Simulation summary

* CaBiPuO6 [P-31c]: r²SCAN shifted to the HSE06 gap theoretical onset above band gap 0.01 eV, onset of direct absorption at 10 per μm 2.76 eV, direct absorption at 589 nm 0.00 per μm, efficiency of an ideal solar cell 0.5 μm thick by direct absorption 8.6 %
* Ag$_{2}$AlBSe$_{4}$ [I$\bar{4}$]: r²SCAN shifted to the HSE06 gap theoretical onset above band gap 0.25 eV, onset of direct absorption at 10 per μm 3.49 eV, direct absorption at 589 nm 0.00 per μm, efficiency of an ideal solar cell 0.5 μm thick by direct absorption 10.5 %
* Pr$_{5}$C$_{2}$Cl$_{9}$ [P$\bar{1}$]: r²SCAN shifted to the HSE06 gap (remark: 4f levels left out) theoretical onset above band gap 0.06 eV, onset of direct absorption at 10 per μm 2.44 eV, direct absorption at 589 nm 0.00 per μm, efficiency of an ideal solar cell 0.5 μm thick by direct absorption 16.3 %
* NbSeCl$_{3}$ [P2/c]: r²SCAN+rVV10 shifted to the HSE06 gap theoretical onset above band gap 0.36 eV, onset of direct absorption at 10 per μm 3.09 eV, direct absorption at 589 nm 0.28 per μm, efficiency of an ideal solar cell 0.5 μm thick by direct absorption 13.5 %
* BaLa$_{2}$CuO$_{5}$ [I4/mcm]: r²SCAN shifted to the HSE06 gap theoretical onset above band gap 0.68 eV, onset of direct absorption at 10 per μm 3.33 eV, direct absorption at 589 nm 0.00 per μm, efficiency of an ideal solar cell 0.5 μm thick by direct absorption 3.1 %
* CaSn$_{2}$GeTe$_{4}$ [P2/m]: r²SCAN+rVV10 shifted to the HSE06 gap theoretical onset above band gap 0.32 eV, onset of direct absorption at 10 per μm 1.23 eV, direct absorption at 589 nm 86 per μm, efficiency of an ideal solar cell 0.5 μm thick by direct absorption 12.2 %
* Hg3SbI3 [Pm]: r²SCAN+rVV10 shifted to the HSE06 gap theoretical onset above band gap 0.01 eV, onset of direct absorption at 10 per μm 1.73 eV, direct absorption at 589 nm 15 per μm, efficiency of an ideal solar cell 0.5 μm thick by direct absorption 31.8 %
* CaAgBiS3 [P21/m]: r²SCAN shifted to the HSE06 gap theoretical onset above band gap 0.54 eV, onset of direct absorption at 10 per μm 3.06 eV, direct absorption at 589 nm 0.15 per μm, efficiency of an ideal solar cell 0.5 μm thick by direct absorption 12.0 %